Calculated properties

| compound | space group | method | result |
|---|---|---|---|
| PdPtCu2 | P4/mmm | r²SCAN | Im ε_inter at ħω = 3 eV 10; Im ε_inter at ħω = 5 eV 4.8 |
| NbCuZn11 | C2/m | r²SCAN | Im ε_inter at ħω = 0.5 eV 63; Im ε_inter at ħω = 0.75 eV 47; Im ε_inter at ħω = 1 eV 35; Im ε_inter at ħω = 1.25 eV 28; Im ε_inter at ħω = 1.5 eV 29; Im ε_inter at ħω = 2 eV 22 |
| tetragonal Sn4AuNi3La2 | P-4m2 | r²SCAN | Im ε_inter at ħω = 0.5 eV 47; Im ε_inter at ħω = 0.75 eV 33; Im ε_inter at ħω = 1 eV 23; Im ε_inter at ħω = 1.25 eV 17; Im ε_inter at ħω = 1.5 eV 17; Im ε_inter at ħω = 2 eV 15 |
| AuCu3-type In3Y | Pm-3m | r²SCAN | Im ε_inter at ħω = 0.5 eV 46; Im ε_inter at ħω = 0.75 eV 18; Im ε_inter at ħω = 1 eV 34; Im ε_inter at ħω = 1.25 eV 42; Im ε_inter at ħω = 1.5 eV 39; Im ε_inter at ħω = 2 eV 30 |
| InGa5Al | P4/mmm | r²SCAN | Im ε_inter at ħω = 3 eV 7.9; Im ε_inter at ħω = 5 eV 1.5 |
| triclinic PdZr6N | P-1 | r²SCAN | Im ε_inter at ħω = 0.5 eV 76; Im ε_inter at ħω = 0.75 eV 48; Im ε_inter at ħω = 1 eV 38; Im ε_inter at ħω = 1.25 eV 32; Im ε_inter at ħω = 1.5 eV 27; Im ε_inter at ħω = 2 eV 22 |
| tetragonal AuAg4Pt | P4/mmm | r²SCAN | Im ε_inter at ħω = 0.5 eV 51; Im ε_inter at ħω = 0.75 eV 33; Im ε_inter at ħω = 1 eV 20; Im ε_inter at ħω = 1.25 eV 13; Im ε_inter at ħω = 1.5 eV 11; Im ε_inter at ħω = 2 eV 8.4 |
| hexagonal Pt2TmB | P6_222 | r²SCAN | Im ε_inter at ħω = 0.5 eV 34; Im ε_inter at ħω = 0.75 eV 35; Im ε_inter at ħω = 1 eV 42; Im ε_inter at ħω = 1.25 eV 31; Im ε_inter at ħω = 1.5 eV 28; Im ε_inter at ħω = 2 eV 18 |
| monoclinic Pd8AsTe2 | C2/m | r²SCAN | Im ε_inter at ħω = 0.5 eV 56; Im ε_inter at ħω = 0.75 eV 40; Im ε_inter at ħω = 1 eV 31; Im ε_inter at ħω = 1.25 eV 26; Im ε_inter at ħω = 1.5 eV 24; Im ε_inter at ħω = 2 eV 15 |
| orthorhombic RhTaTi | Cmcm | r²SCAN | Im ε_inter at ħω = 0.5 eV 82; Im ε_inter at ħω = 0.75 eV 62; Im ε_inter at ħω = 1 eV 46; Im ε_inter at ħω = 1.25 eV 40; Im ε_inter at ħω = 1.5 eV 34; Im ε_inter at ħω = 2 eV 27 |
| tetragonal PdRhMo | I4mm | r²SCAN | Im ε_inter at ħω = 3 eV 21; Im ε_inter at ħω = 5 eV 7.0 |
| YGe2 | Cmmm | r²SCAN | Im ε_inter at ħω = 3 eV 14; Im ε_inter at ħω = 5 eV 9.3 |
| rhombohedral ZnPd2Ba | R-3m | r²SCAN | Im ε_inter at ħω = 3 eV 8.3; Im ε_inter at ħω = 5 eV 4.1 |
| orthorhombic RhNbGe | Pnma | r²SCAN | Im ε_inter at ħω = 3 eV 19; Im ε_inter at ħω = 5 eV 11 |
| tetragonal Bi2CuPt7Sb2 | I4/mmm | r²SCAN | Im ε_inter at ħω = 3 eV 13; Im ε_inter at ħω = 5 eV 5.6 |
| orthorhombic Ag2Pd3Sr8 | Cmmm | r²SCAN | Im ε_inter at ħω = 0.5 eV 54; Im ε_inter at ħω = 0.75 eV 33; Im ε_inter at ħω = 1 eV 32; Im ε_inter at ħω = 1.25 eV 26; Im ε_inter at ħω = 1.5 eV 16; Im ε_inter at ħω = 2 eV 8.5 |
| monoclinic YLa3S4 | C2/m | r²SCAN | Im ε_inter at ħω = 3 eV 1.8; Im ε_inter at ħω = 5 eV 3.9 |
| Ca3In3SnBi2 | P-62m | r2SCAN+rVV10 | Im ε_inter at ħω = 3 eV 14; Im ε_inter at ħω = 5 eV 4.5 |
| tetragonal AgRhMg5 | P4/mmm | r²SCAN | Im ε_inter at ħω = 0.5 eV 69; Im ε_inter at ħω = 0.75 eV 55; Im ε_inter at ħω = 1 eV 34; Im ε_inter at ħω = 1.25 eV 23; Im ε_inter at ħω = 1.5 eV 16; Im ε_inter at ħω = 2 eV 10 |
| monoclinic Re2SbO6 | C2/c | r²SCAN | Im ε_inter at ħω = 0.5 eV 13; Im ε_inter at ħω = 0.75 eV 16; Im ε_inter at ħω = 1 eV 12; Im ε_inter at ħω = 1.25 eV 11; Im ε_inter at ħω = 1.5 eV 11; Im ε_inter at ħω = 2 eV 4.8 |
| tetragonal CuIrTi6 | I4/mmm | r²SCAN | Im ε_inter at ħω = 3 eV 16; Im ε_inter at ħω = 5 eV 8.6 |
| Y5Ir4Sn | P4/mmm | r²SCAN | Im ε_inter at ħω = 3 eV 11; Im ε_inter at ħω = 5 eV 11 |
| rhombohedral NiCaSi2 | R-3m | r²SCAN | Im ε_inter at ħω = 0.5 eV 7.7; Im ε_inter at ħω = 0.75 eV 12; Im ε_inter at ħω = 1 eV 14; Im ε_inter at ħω = 1.25 eV 14; Im ε_inter at ħω = 1.5 eV 12; Im ε_inter at ħω = 2 eV 10 |
| tetragonal Sn2Cu5Sc | P4/mmm | r²SCAN | Im ε_inter at ħω = 3 eV 13; Im ε_inter at ħω = 5 eV 7.3 |